[r2SCAN] C49 ZrSi2: unit cell volume (Z = 4) = 201.0 Å³
[HSE06] ZrVAs2 (P63mc) (remark: not the ground state): volume of the conventional unit cell = 152.7 Å³, number of atoms in the cell = 8, volume per atom = 19.09 Å³
[MACE-MPA-0 (machine-learned potential)] Ti3Ru2Sn3 (P-62m): cell volume (8 atoms) = 141.8 Å³
[r2SCAN] Sc2AgZn2 (P4/mbm): volume of the unit cell (10 atoms) = 185.0 Å³
[PBEsol] Cs-I: volume of the conventional unit cell (2 atoms) = 216.6 Å³
[PBEsol] K2Cd2SSe2 (C2/m): unit cell volume (Z = 2) = 407.6 Å³
[PBEsol] PtNiGe2 (Pmc21): conventional cell volume = 118.5 Å³, number of atoms in the cell = 8, volume per atom = 14.82 Å³
[r2SCAN] HfSiO4 (I41/amd): unit cell volume (Z = 4) = 258.0 Å³
[PBE] SbNbTe5 (Pm): unit cell volume (7 atoms) = 370.7 Å³, volume per atom = 52.95 Å³
[r2SCANh] PbLa7GaAl7O24 (P1): volume of the conventional unit cell (Z = 2) = 876.8 Å³, volume per atom = 10.96 Å³
[HSE06] CaZnSi3 (I4mm): volume of the unit cell = 185.2 Å³, number of atoms in the cell = 10
[HSEsol] δ-YH2 (Fm-3m): cell volume = 136.8 Å³, number of formula units Z = 4
[PBE] SiO2 (P6222): unit cell volume (9 atoms) = 126.2 Å³, volume per atom = 14.02 Å³
[PET-OMat-S (machine-learned potential)] BaTl2 (P63/mmc): cell volume V (6 atoms) = 215.9 Å³
[r2SCAN+rVV10] Th5Os2 (C2/c): volume of the conventional unit cell = 781.2 Å³, number of atoms in the cell = 28
[r2SCAN] Sc5GeSe5 (C2/m): cell volume = 486.0 Å³, number of formula units Z = 2, volume per atom = 22.09 Å³
[LDA] rhombohedral MoS2: unit cell volume (hexagonal axes, Z = 3) = 151.5 Å³, volume per atom = 16.83 Å³
[r2SCAN] Zn3Cd3SSe5 (P3m1): cell volume = 302.1 Å³, number of formula units Z = 1
[PBEsol] Cs4Ba5Na3 (Amm2): conventional cell volume = 1429 Å³, number of formula units Z = 2
[r2SCAN] Zr8Bi (Cmcm): unit-cell volume = 842.4 Å³, number of atoms in the cell = 36, volume per atom = 23.40 Å³
[CHGNet 0.3.0 (machine-learned potential)] α-Ti (P63/mmc): volume of the unit cell (2 atoms) = 34.87 Å³
[AM05] MgTiS3 (P1): cell volume = 198.1 Å³, number of atoms in the cell = 10
[r2SCAN+rVV10] MoGe3P5 (P63/mmc): conventional cell volume = 716.8 Å³, number of formula units Z = 4
[r2SCAN] BaPd2As2 (P21/m): cell volume V (10 atoms) = 211.8 Å³, volume per atom = 21.18 Å³